Computed values

compound & space group & method & result \\
\hline
LiSnP & #166 & r2SCAN+rVV10, with independent particles & film's extinction coefficient k at 193 nm 2.28; film's refractive index n at 193 nm 0.94 \\
antiperovskite Mn3PdN & #221 & r2SCAN, with independent particles & film's extinction coefficient k at 193 nm 1.71; film's refractive index n at 193 nm 1.61 \\
Ta2AgB3 & Pmmn & r2SCAN+rVV10, with independent particles & film's extinction coefficient k at 193 nm 1.97; film's refractive index n at 193 nm 1.99; thickness for an optical density of 3 at 193 nm 54 nm \\
GeSb4Te4 & #164 & r2SCAN+D4, with independent particles & film's extinction coefficient k at 193 nm 1.40; film's refractive index n at 193 nm 1.20 \\
Hf2ZrO & Cc & r2SCAN+rVV10, with independent particles & film's extinction coefficient k at 193 nm 1.82; film's refractive index n at 193 nm 1.64; thickness for an optical density of 3 at 193 nm 59 nm \\